DFT results

According to r²SCAN, Nb₂Ni₂Sn [Cmmm, No. 65] has an absorptive part ε_2 of the interband dielectric function averaged from 800 to 2500 nm of 34. According to r²SCAN, Ti₄CP₂ [Pbam, No. 55] has an absorptive part ε_2 of the interband dielectric function averaged from 800 to 2500 nm of 34. According to r²SCAN, ScPd₆Au₂ [P4₂/mnm, No. 136] has an absorptive part ε_2 of the interband dielectric function averaged from 800 to 2500 nm of 33. At the r²SCAN level, CaNiGe₂Si [I4mm, No. 107] shows an absorptive part ε_2 of the interband dielectric function averaged from 800 to 2500 nm of 33.